First-principles data

Formula	Symmetry	Case	Functional	Remark	Result
NASICON-type KSn2P3O12	-	-	r2SCAN	-	phonon free energy Fph(50 K) 90 meV/atom; phonon free energy Fph(100 K) 88 meV/atom; phonon free energy Fph(200 K) 80 meV/atom; phonon free energy Fph(298 K) 65 meV/atom; phonon free energy Fph(600 K) -13 meV/atom; phonon free energy Fph(1000 K) -167 meV/atom
orthorhombic FeYO3	Pnma, orthorhombic	-	vdW-DF2	-	site-resolved spin magnetic moment of Fe 3.54 μB
antiperovskite Mn4N	Pm-3m	-	r2SCAN	-	mean Mn Bader volume 13.3 Å³; mean N Bader volume 9.7 Å³
trigonal UCs2Cl6	P-3m1, trigonal	-	r²SCAN+U shifted to the HSE06 gap	-	refractive index in the long-wavelength limit 1.70; electronic contribution to the dielectric constant 2.91; RI at 589 nm 1.73; Δn(λ → ∞) 0.021; optical birefringence at 589 nm 0.024; Abbe number Vd 38
LaCuO3	Ama2	-	r²SCAN0	-	calculated VBM–CBM gap 3.28 eV
WPd3	I4/mmm	+2% uniaxial strain along [110]	EAM (force field)	-	lowest Γ-point phonon frequency excluding acoustic modes (imaginary reported as negative) 114.3 cm⁻¹
Cu2Mg3(PO4)3	C2/c	-	r²SCAN shifted to the HSE06 gap	-	refractive index in the long-wavelength limit 1.69; electronic contribution to the dielectric constant 2.86; RI at 589 nm 1.72; Δn(λ → ∞) 0.055; optical birefringence at 589 nm 0.069; direct absorption onset at α = 1 μm⁻¹ 2.40 eV
Gd8CrTe13Cl	Cmc21	-	r²SCAN+rVV10	-	calculated VBM–CBM gap 0.00 eV
orthorhombic InAlRaTe4	I222, orthorhombic	+1.2% uniaxial strain along [100]	r²SCAN+rVV10	-	energy relative to the unstrained structure 0.828 meV/atom; uniaxial stress (+ tensile, − compressive) 0.588 GPa
Ba(PF6)F	P-1	-	r2SCAN	-	centre of the most intense infrared absorption band 824 cm⁻¹; highest infrared intensity among the vibrational modes 727 km/mol; ΣI_IR 2866 km/mol; highest LO frequency of the IR-active modes 915 cm⁻¹
orthorhombic Ga6Mg2Ca	Immm, orthorhombic	-	r2SCAN	-	single-crystal elastic constant C11 91.1 GPa; single-crystal elastic constant C12 27.6 GPa; single-crystal elastic constant C13 31.5 GPa; single-crystal elastic constant C22 120 GPa; single-crystal elastic constant C23 23.8 GPa; single-crystal elastic constant C33 152 GPa
tetragonal Rh2La5Sb	I4/mcm, tetragonal	-	r2SCAN	-	mean Bader effective charge QB of La 1.11 e; mean Bader effective charge QB of Rh -1.87 e; mean Bader effective charge QB of Sb -1.81 e
hexagonal NbKS2	P63/mmc, hexagonal	p-type carriers	r²SCAN with spin–orbit coupling	The undoped crystal's own electrons and holes change the coefficient by 10 μV/K or more up to 10¹⁸ per cm³ at 900 K, and the second set's often at heavier doping and lower temperature too. Those values hang on the gap, and on giving electrons and holes the same relaxation time. r2SCAN usually makes a gap too narrow. HSE06 gives these bands a gap of 1.29 eV	absolute Seebeck coefficient S(T = 600 K) at doping level N = 1e+18 cm⁻³ 504 μV/K; absolute Seebeck coefficient S(T = 600 K) at doping level N = 1e+19 cm⁻³ 308 μV/K; absolute Seebeck coefficient S(T = 600 K) at doping level N = 1e+20 cm⁻³ 135 μV/K
orthorhombic Pt2Ni3La	Cmmm, orthorhombic	-	r2SCAN	-	electric field gradient Vzz at La 7.35 ×10²¹ V/m²; electric field gradient asymmetry η at the lanthanum nucleus 0.46; magnitude of e²qQ/h at the La site 36.6 MHz; highest NQR transition frequency for La 7.67 MHz
C9H20Cl2N2O5Pt	P-1	-	r²SCAN+rVV10	-	ΔE_hull 196 meV/atom; cohesive energy per atom 4.26 eV/atom; theoretical density 2.34 g/cm^3; spin-orbit-corrected formation energy per atom -0.449 eV/atom
Cmcm InI(010) on Fd-3m Si(111), fit 3	-	-	r²SCAN+rVV10 with HSE06 band edges	-	valence band offset (InI relative to Si) -0.254 eV; conduction band offset (InI relative to Si) 0.0464 eV